Computed values

Within r2SCAN+rVV10, CsLiCe2S4 (cesium lithium cerium sulfide) (space group Cmcm, no. 63) is found to have an electron effective mass along a of 0.64 mₑ, an electron mass parallel to the b-axis of 1.1 mₑ and a conduction-band effective mass along c of 2.6 mₑ.